{"formula": "cubic MgAl2O4(100)/orthorhombic CoAsS(010)", "xc": "r²SCAN+rVV10", "shortest distance across [Å]": 1.96}
{"formula": "rhombohedral Sb(0001)/rhombohedral GeTe(11-20)", "xc": "r²SCAN+rVV10", "shortest distance across [Å]": 3.25, "interface dipole [eV]": -0.22}
{"formula": "I-42m Cu2ZnSiTe4(110) on Pn-3m Cu2O(110)", "xc": "r²SCAN+rVV10", "shortest distance across [Å]": 1.86}
{"formula": "L12 ThRh3(100)/cubic TaN(100)", "xc": "r²SCAN+rVV10", "shortest distance across [Å]": 2.32, "contact potential [eV]": 1.69}